First-principles data

[G0W0@r2SCAN (with r2SCAN's spin-orbit coupling added)] CdZn2S3 in Cc: calculated smallest direct gap from G0W0 with spin-orbit coupling = 3.13 eV, calculated minimum direct gap minus fundamental gap from G0W0 with spin-orbit coupling = 0.00 eV
[Boltzmann equation in r2SCAN, with Al's mass set to 65.4] CuAlGeS4 in #82, temperature: 300, mass of: Al, mass: 65.4: relative coherence contribution to the lattice thermal conductivity at 300 K (BTE, r2SCAN, one element's mass changed) = 0.73 %, Γ_4ph/Γ_total of heat-carrying phonons at 300 K (r2SCAN, BTE, mass of one element changed) = 16.2 %, phonon MFP at 50% κL accumulation at 300 K from the r2SCAN BTE with the atomic mass of one element modified = 144.2 nm, κph,a (300 K, r2SCAN BTE, modified mass for one atomic species) = 10.01 W/(m·K), b-direction κph at 300 K from the Peierls–Boltzmann equation at the r²SCAN level, with one element assigned a different atomic mass = 10.01 W/(m·K), r²SCAN Boltzmann transport lattice thermal conductivity κ_lat along c at 300 K with an artificial mass for one element = 14.37 W/(m·K)
[r2SCAN + spin-orbit coupling] Ba2Bi2Se5 in P-3m1: spin splitting of the valence band = 0.00 meV, valence-band spin-splitting strength αv = 0.00 eV Å, conduction-band spin splitting = 0.00 meV, coefficient α of the linear-in-k spin splitting in the conduction band = 0.00 eV Å
[r²SCAN] Rb2GeF4 in #63: hole effective mass along [001] = 0.66 m0, hole effective mass along the b axis = 8.0 m0, mh* along a = 14 m0